First-principles data

With r2SCAN+rVV10, we obtain for a-Hf₀.₆₄Sc₀.₃₆O₁.₈₂ (remark: a learned potential made the glass) an optical relative permittivity ε_opt of 4.34 and an εs of 21.0.
With r2SCAN+rVV10, we obtain for a-AlSiOxNy (Al:Si = 55:45, O:N = 94:6) (remark: a learned potential made the glass) an optical relative permittivity ε_opt of 2.56 and an εs of 6.37.